DFT results

YZr4N4(001) slab [I4/m, #87], 9.1 Å film | LDA | E_vac − E_F 2.81 eV